DFT results

When intermetallic TiFe2Co5 (I4/mmm) is calculated with r2SCAN, the magnetic moment is 1.68 μ_B/atom.
We ran r²SCAN+U+rVV10 on the manganese gold chloride MnAu2Cl8 (C2/c) and found that its magnetic moment is 0.00 μ_B/atom.
When the cobalt titanium sulfide CoTi4S8 (C2/m) is calculated with r2SCAN, the magnetic moment is 0.11 μ_B/atom.
We ran HSE06+D3 on bromine nitrate (P212121) and found that its magnetic moment is 0.00 μ_B/atom.
When As1 P2 Ru3 Ti3 (P3) is calculated with r2SCAN, the magnetic moment is 0.00 μ_B/atom.
When the scandium hafnium nitride ScHf3N2 (P63/mmc) is calculated with r2SCAN, the magnetic moment is 0.00 μ_B/atom.
We ran r2SCAN on O3-NaScO2 and found that its magnetic moment is 0.00 μ_B/atom.
When the potassium gadolinium iodide K3GdI6 (C2) is calculated with r²SCAN+rVV10 (remark: the magnetic order is undecided), the magnetic moment is 0.70 μ_B/atom.
We ran r²SCANh on the strontium titanium oxide SrTi5O11 (P21/c) and found that its magnetic moment is 0.00 μ_B/atom.
When the iron hafnium fluoride Fe2HfF8 (I-42m) is calculated with r²SCAN+U, the magnetic moment is 0.00 μ_B/atom.
We ran vdW-DF-cx on dicalcium nitride (R-3m) and found that its magnetic moment is 0.00 μ_B/atom.
We ran r2SCAN on CrSbSe (P213) and found that its magnetic moment is 1.00 μ_B/atom.
When intermetallic Ti4Pd3Au (Pm) is calculated with AM05, the magnetic moment is 0.12 μ_B/atom.
When Hg5 S1 Te4 (R3m) is calculated with r2SCAN, the magnetic moment is 0.00 μ_B/atom.
When intermetallic MnCo2Ga3 (P4/mmm) ((110) biaxial strain, ε = -2.4%) is calculated with LDA, the magnetic moment is 0.39 μ_B/atom.
We ran r2SCAN on the chromium vanadium sulfide CrV2S4 (C2/m) and found that its magnetic moment is 0.00 μ_B/atom.
When intermetallic MoCo3Ni3 (Pmmn) is calculated with r2SCAN (remark: the magnetic order is undecided), the magnetic moment is 0.80 μ_B/atom.
When intermetallic LaYIn4 (Imm2) is calculated with r2SCAN (remark: the magnetic order is undecided), the magnetic moment is 0.08 μ_B/atom.
We ran GAM on a (110)-oriented intermetallic CoNi3Cu2 surface (P4mm) (5.2 Å thick) and found that its magnetic moment is 0.66 μ_B/atom.
We ran r²SCAN+U+rVV10 on Tl2AgCuCl5 (Cmc21) and found that its magnetic moment is 0.00 μ_B/atom.
We ran HSE06 on Ge2SiO6 (Pnnm) and found that its magnetic moment is 0.00 μ_B/atom.
We ran r²SCAN+rVV10 on As8 Ga31 Sb24 Ti1 (P1) (remark: the magnetic order is undecided) and found that its magnetic moment is 0.02 μ_B/atom.
When the (110) surface of manganese iron germanide Mn2FeGe (F-43m) (8.0 Å thick) is calculated with HISS, the magnetic moment is 2.50 μ_B/atom.
We ran r2SCAN on As4 Ca3 Cu3 O16 (C2) and found that its magnetic moment is 0.04 μ_B/atom.